First-principles data

Ca₂P₆O₁₇ [P2₁, No. 4] by DFT-r2SCAN → energy above the hull (EAH) 3 meV/atom, cohesive energy of the solid 5.47 eV/atom, ρ 2.37 g/cm3
8H-zinc sulphide by DFT-r2SCAN → energy above the hull (EAH) 0.0 meV/atom, cohesive energy of the solid 3.19 eV/atom, ρ 4.13 g/cm3 [observed: ZnS (phase not stated): cohesive energy 3.16 eV per atom; ZnS (wurtzite 2H, P63mc): density 4.09 g/cm³ (X-ray density)]
C6H12CaCoO12 [C2/c] by r2SCAN+U+rVV10 → energy above the hull (EAH) 69 meV/atom, ρ 2.19 g/cm3
C2P4O4S4F4 [P2/c] by r2SCAN+rVV10 → energy above the hull (EAH) 358 meV/atom, cohesive energy of the solid 4.31 eV/atom, ρ 2.16 g/cm3
NiSbO2 [C2221] by r2SCAN+U → energy above the hull (EAH) 295 meV/atom, ρ 6.35 g/cm3, formation enthalpy with spin-orbit coupling -0.963 eV/atom
Li₂MnCl₅ [Cm, No. 8] by r2SCAN+U → energy above the hull (EAH) 37 meV/atom, ρ 2.18 g/cm3
CsSrBr₂Cl [P4/mmm, No. 123] by r2SCAN+rVV10 → energy above the hull (EAH) 54 meV/atom, cohesive energy of the solid 3.80 eV/atom, ρ 3.51 g/cm3
Ra₂CaC₆O₆N₆ [R3̄, No. 148] by DFT-r2SCAN → energy above the hull (EAH) 0.0 meV/atom, cohesive energy of the solid 5.95 eV/atom, ρ 4.59 g/cm3, formation enthalpy with spin-orbit coupling -1.356 eV/atom
RbMgPuBr6 [P-31c] by r2SCAN+U → energy above the hull (EAH) 22 meV/atom, ρ 4.04 g/cm3
EuInI₃ [Cmcm, No. 63] by r2SCAN+rVV10 → energy above the hull (EAH) 20 meV/atom, cohesive energy of the solid 3.18 eV/atom, ρ 5.25 g/cm3, formation enthalpy with spin-orbit coupling -1.281 eV/atom
TaO₂At [Cmcm, No. 63] by r2SCAN+rVV10 → energy above the hull (EAH) 0.0 meV/atom, ρ 8.90 g/cm3, formation enthalpy with spin-orbit coupling -2.241 eV/atom
Cs₂PbZnBr₆ [Fm3̄m, No. 225] by r2SCAN+rVV10 → energy above the hull (EAH) 48 meV/atom, cohesive energy of the solid 2.97 eV/atom, ρ 4.94 g/cm3, formation enthalpy with spin-orbit coupling -1.420 eV/atom
Bi6CdO4(PO4)4 [P-1] by DFT-r2SCAN → energy above the hull (EAH) 0.0 meV/atom, cohesive energy of the solid 4.69 eV/atom, ρ 7.20 g/cm3, formation enthalpy with spin-orbit coupling -1.845 eV/atom
RbGa₃S₅ [P2₁/c, No. 14] by r2SCAN+rVV10 → energy above the hull (EAH) 0.0 meV/atom, cohesive energy of the solid 3.84 eV/atom, ρ 3.40 g/cm3
NbVS₄ [Pm, No. 6] by r2SCAN+rVV10 → energy above the hull (EAH) 39 meV/atom, cohesive energy of the solid 5.13 eV/atom, ρ 4.01 g/cm3
Sr3LaMn2Ti2O12 [R-3m] by r2SCAN+U → energy above the hull (EAH) 16 meV/atom, ρ 5.66 g/cm3
LaY [Pmmn, No. 59] by DFT-r2SCAN → energy above the hull (EAH) 15 meV/atom, ρ 5.34 g/cm3
Rb3Au3Sb2 [R-3m] by r2SCAN+rVV10 → energy above the hull (EAH) 0.0 meV/atom, cohesive energy of the solid 2.95 eV/atom, ρ 7.02 g/cm3, formation enthalpy with spin-orbit coupling -0.498 eV/atom
δ-yttrium(III) sulfide [P2₁/m, No. 11] by DFT-r2SCAN → energy above the hull (EAH) 9 meV/atom, cohesive energy of the solid 5.82 eV/atom, ρ 3.80 g/cm3 [observed: cohesive energy 5.91 eV per atom (heats of formation), density 3.87 g/cm³ (monoclinic, theoretical density)]
Rb₂AgCuF₈ [Immm, No. 71] by DFT-r2SCAN → energy above the hull (EAH) 33 meV/atom, cohesive energy of the solid 3.30 eV/atom, ρ 4.33 g/cm3
Rb₂SrMgBr₆ [P2₁/c, No. 14] by r2SCAN+rVV10 → energy above the hull (EAH) 25 meV/atom, cohesive energy of the solid 3.47 eV/atom, ρ 3.78 g/cm3
Rb₃NaOs₂O₈ [P3̄m1, No. 164] by DFT-r2SCAN → energy above the hull (EAH) 53 meV/atom, cohesive energy of the solid 4.52 eV/atom, ρ 5.16 g/cm3, formation enthalpy with spin-orbit coupling -1.503 eV/atom
Ag₃RhCl₆ [P2₁/c, No. 14] by DFT-r2SCAN → energy above the hull (EAH) 14 meV/atom, cohesive energy of the solid 2.91 eV/atom, ρ 4.99 g/cm3
AuTeCl [P2₁/c, No. 14] by r2SCAN+rVV10 → energy above the hull (EAH) 0.0 meV/atom, cohesive energy of the solid 2.94 eV/atom, ρ 7.42 g/cm3, formation enthalpy with spin-orbit coupling -0.391 eV/atom
K₃HgI₃ [R3̄, No. 148] by r2SCAN+rVV10 → energy above the hull (EAH) 114 meV/atom, cohesive energy of the solid 2.46 eV/atom, ρ 3.56 g/cm3, formation enthalpy with spin-orbit coupling -1.314 eV/atom
Pb₂OSe [Pnma, No. 62] by DFT-r2SCAN → energy above the hull (EAH) 119 meV/atom, cohesive energy of the solid 3.59 eV/atom, ρ 8.34 g/cm3, formation enthalpy with spin-orbit coupling -0.731 eV/atom
Co₂FeSnO₆ [R3, No. 146] by r2SCAN+U → energy above the hull (EAH) 84 meV/atom, ρ 6.25 g/cm3, formation enthalpy with spin-orbit coupling -1.522 eV/atom
C₈H₁₂N₈O₅ [P1̄, No. 2] by r2SCAN+rVV10 → energy above the hull (EAH) 53 meV/atom, cohesive energy of the solid 4.82 eV/atom, ρ 1.77 g/cm3
Rb₂CoVS₄ [Fddd, No. 70] by r2SCAN+rVV10 → energy above the hull (EAH) 0.0 meV/atom, cohesive energy of the solid 4.20 eV/atom, ρ 3.28 g/cm3
C₃H₉ClOPdS [P2₁/c, No. 14] by r2SCAN+rVV10 → energy above the hull (EAH) 192 meV/atom, cohesive energy of the solid 3.78 eV/atom, ρ 2.34 g/cm3
SrBi₂ZrO₆ [R3, No. 146] by DFT-r2SCAN → energy above the hull (EAH) 92 meV/atom, cohesive energy of the solid 5.26 eV/atom, ρ 7.25 g/cm3, formation enthalpy with spin-orbit coupling -2.254 eV/atom
gamma-eucryptite (LiAlSiO₄) [Pc, No. 7] by DFT-r2SCAN → energy above the hull (EAH) 29 meV/atom, cohesive energy of the solid 6.04 eV/atom, ρ 2.60 g/cm3 [observed: LiAlSiO4 (eucryptite): density 2.667 g/cm³]